Simulation summary

| Formula | Space group | Case | Theory | Remark | Result |
|---|---|---|---|---|---|
| Fe(SeO3)2 | P21/c | - | r2SCAN+U | - | elastic constant (C44) 48.2 GPa; elastic constant (C55) 31.3 GPa; elastic constant (C66) 15.4 GPa; elastic constant (C15) 9.4 GPa; elastic constant (C25) 1.4 GPa; elastic constant (C35) -1.1 GPa |
| MgGa2Te4 | P-42m | at 300 K | r2SCAN+rVV10 | - | frequency below which heat is carried in 100 nm grains (50%) 43 cm-1; frequency below which heat is carried in 100 nm grains (90%) 89 cm-1 |
| yttrium tantalum nitride YTa3N6 | P21/m | - | DFT (r2SCAN) | - | hole mass (along b) 0.60 m_e; hole mass (at 17° from [101]) 0.80 m_e; hole mass (at 15° from [10−1]) 1.1 m_e |
| Sc-Ni-In compound Sc4Ni2In5 | P2/m | - | DFT (r2SCAN) | - | unscreened plasma energy of free electrons 4.15 eV; least unscreened plasma energy over polarisations 2.91 eV; lowest plasmon 12.96 eV; plasmonic quality −ε1/ε2 at 633 nm 0.15; sunlight absorbed by an opaque piece 39 %; daylight through a 10 nm film 28 % |
| KGd(BH4)4 | P21/c | - | DFT (r2SCAN) | - | hole mass (along b) 1.2 m_e; hole mass (along c) 1.4 m_e; hole mass (normal to the bc plane) 9.3 m_e |
| barium gallium protactinium bromide BaGa2PaBr8 | P2/m | - | r2SCAN+rVV10 | - | energy above hull 111 meV/atom; cohesive energy 3.69 eV/atom; density 4.28 g/cm³; formation energy with spin-orbit coupling -1.438 eV/atom |
| calcium palladium phosphide CaPdP | Pmc21 | - | DFT (r2SCAN) | - | states at the Fermi level per eV per atom of its element (Ca 3d) 0.019; states at the Fermi level per eV per atom of its element (Pd 4d) 0.032; states at the Fermi level per eV per atom of its element (P 3p) 0.045 |
| rutile TiO2 | - | Nb–Al defect pair (Nb_Ti–Al_Ti) | hybrid DFT (HSE06) | sensitive to the host's soft mode | net spin moment (charge +2) 2 μB; net spin moment (charge +1) 1 μB; net spin moment (charge 0) 0 μB; net spin moment (charge -1) 1 μB |
| Co-Ir compound Co3Ir | Pmmn | - | DFT (r2SCAN) | - | unscreened plasma energy of free electrons 5.33 eV; least unscreened plasma energy over polarisations 4.91 eV; plasmonic quality −ε1/ε2 at 633 nm 0.07; sunlight absorbed by an opaque piece 34 %; daylight through a 10 nm film 10 %; width of hyperbolic range 0.00 eV |
| tetragonal MgF2(110) on an orthorhombic Ag2BaSnS4(001) substrate | - | - | r2SCAN+rVV10 | - | work of separation 0.358 J/m²; shortest distance across 2.26 Å; interface dipole 0.181 eV |
| B2 Ge1 Mn1 O6 | R-3 | at 300 K | r2SCAN+U | - | cubic forces at classical thermal displacements percent of harmonic 12; four phonon percent of heat carrying phonons scattering 5; tunnelling percent of conductivity 2 |
| Bi2InO4F | C2/m | - | DFT (r2SCAN) | has imaginary modes | most imaginary phonon frequency -15 cm-1; highest phonon frequency 542 cm-1; highest longitudinal phonon frequency at gamma 542 cm-1 |
| Ba3Se2S | P-3m1 | electrons | r2SCAN + SOC | - | Seebeck coefficient at 900 K (doping 1e+18 per cm³) -643 μV/K; Seebeck coefficient at 900 K (doping 1e+19 per cm³) -445 μV/K; Seebeck coefficient at 900 K (doping 1e+20 per cm³) -252 μV/K; Seebeck coefficient at 900 K (doping 1e+21 per cm³) -89 μV/K |
| CsGdSe4 | P4/nbm | - | hybrid DFT (HSE06) | - | calculated band gap 1.3 eV |
| MgGa6Al2 | C2/c | - | DFT (r2SCAN) | - | states at the Fermi level per eV per atom of its element (Ga 4s) 0.069; states at the Fermi level per eV per atom of its element (Ga 4p) 0.24; states at the Fermi level per eV per atom of its element (Al 3p) 0.16 |
| Mg2AgInSe4 | I-42m | - | PET-MAD-S 1.6 (machine-learned potential) | - | shear modulus (Hill average) 15.10 GPa; Young's modulus (Hill average) 40.94 GPa; elastic constant C11 58.73 GPa; elastic constant C12 41.90 GPa; elastic constant C13 41.45 GPa; elastic constant C33 57.72 GPa |
| lanthanum vanadium iridium phosphide La2VIr3P4 | P-4m2 | - | DFT (r2SCAN) | - | states at Fermi level with spin-orbit coupling 0.37 per eV per atom; cohesive energy with spin-orbit coupling 5.66 eV/atom |
| Ti-Cu-Ga compound TiCu2Ga5 | I4/mmm | - | DFT-PBEsol | - | formation energy -0.2 eV/atom |
| Fe-Zn compound FeZn3 | Pm-3m | - | DFT (r2SCAN) | - | net magnetic moment 0.6 μB/atom |
| Sc-Pd-Ag compound Sc5PdAg4 | P4/mmm | - | DFT (r2SCAN) | - | plasma frequency 4.84 eV; rms Fermi velocity 5.16 ×10⁵ m/s; resistivity times mean free path 11.3 ×10⁻¹⁶ Ω m²; lowest plasma frequency 4.20 eV; highest plasma frequency 5.13 eV; resistivity times mean free path along best axis 10.1 ×10⁻¹⁶ Ω m² |
| niobium bromide NbBr4 | C2/m | - | HSE06 + SOC | - | undoped carriers of each sign (900 K) 2e+16 per cm³ |
| Hf-W-Cu compound Hf2WCu | P4/mmm | - | PET-OMAD-S (machine-learned potential) | - | lowest optical phonon at the zone centre (negative if imaginary) 84.38 cm⁻¹ |
| Ca2CuO2Br2 | I4/mmm | - | r2SCAN+U+rVV10 | - | nearest neighbours (Cu–O) 1.93 Å; nearest neighbours (Ca–O) 2.47 Å; nearest neighbours (Cu–Br) 2.94 Å |
| C8H12ClN3O | P-1 | - | r2SCAN+rVV10 | - | gap slope with pressure -71.8 meV/GPa; calculated gap slope with log volume 1.02 eV; calculated least direct gap slope with log volume 0.98 eV; hydrostatic bulk modulus 14.2 GPa |
| Sc-Hf-Mn compound ScHfMn4 | F-43m | - | DFT (r2SCAN) | - | volume 16 Å³/atom |
| SnWO4 | P2/c | - | r2SCAN + SOC | - | valence spin splitting 0.00 meV; valence spin splitting coefficient α 0.00 eV Å; conduction spin splitting 0.00 meV; conduction spin splitting coefficient α 0.00 eV Å |
| cesium sodium mercury fluoride CsNa3Hg4F12 | Im-3 | - | DFT (r2SCAN) | - | electrons per atom (filled shells, Cs 5p) 6.0; band centre from the valence band top (filled shells, Cs 5p) -5.84 eV; electrons per atom (filled shells, Hg 5d) 9.9; band centre from the valence band top (filled shells, Hg 5d) -4.15 eV; electrons per atom (filled shells, F 2p) 5.7; band centre from the valence band top (filled shells, F 2p) -2.58 eV |
| Cu1 Gd1 O1 Se1 | P4/nmm | +2.25% uniaxial strain along [100], other dimensions held | DFT-PBEsol | - | largest spin moment on one atom 6.831 μB; energy relative to the unstrained cell 4.544 meV/atom; uniaxial stress, positive in tension 3.945 GPa |
| Ni-Pd-Cu compound Ni2Pd3Cu4 | C2/m | - | DFT (r2SCAN) | - | states at the Fermi level per eV per atom of its element (Ni 3d) 1.14; states at the Fermi level per eV per atom of its element (Pd 4d) 0.39; states at the Fermi level per eV per atom of its element (Cu 3d) 0.18 |
| ScIr2O6 | P-31m | - | DFT (r2SCAN) | - | elongation of the equilibrium shape 1; flatness of the equilibrium shape 1.7; mean surface energy of the equilibrium shape 1.24 J/m²; formation energy of a 5 nm particle -1.479 eV per atom; sphericity of the equilibrium shape 0.91 |
| Cr-Pd-Ag compound CrPd4Ag | Pmmm | - | DFT (r2SCAN) | - | log moment slope with log volume 0.66; hydrostatic bulk modulus 154 GPa |
| Pb2HgO2Cl2 | C2/m | sheet, 2 layers | r2SCAN+rVV10 | - | cleavage energy 0.5 J/m2 |